Calculated properties

r²SCAN+rVV10 gives Co₂Ga₂Se₅ (space group P3̄m1) a unit cell volume (Z = 1) of 184.1 Å³. vdW-DF2 predicts that PrNi₅ (space group P6/mmm) has a volume of the conventional unit cell of 92.88 Å³ and a number of formula units Z of 1. DFT-r2SCAN gives In₄SbTe₃ (space group I4/mmm) a conventional cell volume of 474.0 Å³, a number of atoms in the cell of 16 and a volume per atom of 29.62 Å³. DFT-r2SCAN gives ZrSnF₆ (space group P2/c) a conventional cell volume (16 atoms) of 223.5 Å³. HSE06+D3 gives InSe3 (space group P1) a unit cell volume (Z = 2) of 237.5 Å³. DFT-r2SCAN predicts that ThCr2Si2-type BaRu₂As₂ has a volume of the unit cell (Z = 2) of 214.8 Å³. DFT-PBE gives BaSrZr₂O₆ (space group Pmm2) a cell volume V (10 atoms) of 148.9 Å³ and a volume per atom of 14.89 Å³. DFT-PBEsol gives NaMnO₂ (space group P2/c) a cell volume (Z = 2) of 84.87 Å³ and a volume per atom of 10.61 Å³. DFT-PBEsol predicts that RbCdBiCl6 (space group P312) has a volume of the conventional unit cell of 294.4 Å³, a number of atoms in the cell of 9 and a volume per atom of 32.71 Å³. vdW-DF-cx gives layered LiVO₂ a unit cell volume (hexagonal axes) of 102.2 Å³ and a number of atoms in the cell of 12. DFT-HSE06 predicts that Na₃TaSSe₃ (space group R3m) has a unit cell volume (hexagonal axes, 24 atoms) of 1074 Å³. PET-OMAD-S (machine-learned potential) gives Sb₄SSe₅ (space group C2/m) a unit cell volume of 543.2 Å³ and a number of formula units Z of 2. DFT-HSE06 gives MgIrO₄ (space group P2₁/c) a unit cell volume of 129.6 Å³ and a number of atoms in the cell of 12. DFT-r2SCAN predicts that ZrBrCl (space group C2/m) has a conventional cell volume (Z = 4) of 304.9 Å³. DFT-PBEsol gives Y₂Mn₂Ga (space group Cmmm) a unit cell volume of 189.7 Å³ and a number of atoms in the cell of 10. DFT-r2SCAN predicts that NaLaTa₂O₇ (space group I4̄m2) has a unit-cell volume (22 atoms) of 323.0 Å³. r²SCAN+rVV10 gives TlAuH2Cl8 (space group P-1) a unit-cell volume (12 atoms) of 295.7 Å³ and a volume per atom of 24.64 Å³. DFT-PBE gives LiHB₂O₄ (space group Pc) a unit cell volume of 118.1 Å³ and a number of atoms in the cell of 16. DFT-r2SCAN predicts that Ti2Ru3Ga (space group P-3m1) has a cell volume (Z = 2) of 168.7 Å³ and a volume per atom of 14.06 Å³. r²SCAN+rVV10 predicts that RbCdInBi₂ (space group P2₁/m) has a unit cell volume of 360.0 Å³ and a number of formula units Z of 2. r²SCAN+U predicts that Na₂AlMoO₄ (space group C2/m) has a unit cell volume of 165.6 Å³ and a number of formula units Z of 2. DFT-HSE06 predicts that Ta₂BP (space group P6₃/mmc) has a unit cell volume of 110.9 Å³ and a number of formula units Z of 2. r²SCAN+SOC gives Sr₂Zn₂InGa₅ (space group C2) a cell volume V of 427.6 Å³ and a number of formula units Z of 2. TM predicts that Ti₃Al₅ (space group Pmmm) has a volume of the unit cell (8 atoms) of 125.3 Å³. HSE06+D3(BJ) predicts that Th₃S₃H₃IBr₂ (space group Cm) has a conventional cell volume (24 atoms) of 541.2 Å³. DFT-HSE06 predicts that FeNbO₄ (space group Pnc2) (remark: not the ground state) has a volume of the conventional unit cell of 130.5 Å³ and a number of atoms in the cell of 12. MACE-MPA-0 (a learned potential that was trained on PBE), at its own relaxed structure and not DFT's gives monoclinic GeP (space group C2/m) a cell volume of 544.1 Å³ and a number of atoms in the cell of 24. DFT-r2SCAN predicts that Ag₃CdAl₂ (space group P6̄m2) has a unit cell volume (6 atoms) of 103.1 Å³. DFT-r2SCAN gives Ba₆Zn₅Ga₅Si₂ (space group P6̄m2) a unit-cell volume (Z = 1) of 505.1 Å³. DFT-PBEsol predicts that Zr₂HfTiGe₄Si₄ (space group C2) has a unit cell volume of 390.2 Å³ and a number of atoms in the cell of 24. HISS gives LiPtAl₂ (space group Fm3̄m) a cell volume (Z = 4) of 218.9 Å³. DFT-PBEsol predicts that MgHg₂F₆ (space group P3̄1m) has a unit-cell volume (Z = 1) of 125.9 Å³.